Computed values

ZrTaNb4 [C2/m] was studied in r²SCAN, where its partial DOS of Zr 4d states at E_F per eV and Zr atom equals 1.45, its partial DOS of Ta 5d states at E_F per eV and Ta atom equals 1.23 and its partial DOS of Nb 4d states at E_F per eV and Nb atom equals 1.33.
rock-salt ScN was studied in WC, where its Voigt-Reuss-Hill Poisson ratio ν_VRH equals 0.191, its polycrystalline longitudinal sound velocity equals 9.976 km/s, its S-wave velocity of the polycrystalline material equals 6.168 km/s and its elastic Debye temperature θ_D equals 905.8 K. When it is measured, the Debye temperature is 721 K.
Within r²SCAN+D3, Ba2Cu3O4Cl2 [I4/mmm] is found to have a heat of formation of -1.8 eV/atom.
Sr3Ag2Au9 [Immm] was studied in r²SCAN, where its density of states at the Fermi energy including spin-orbit interaction equals 0.26 per eV per atom.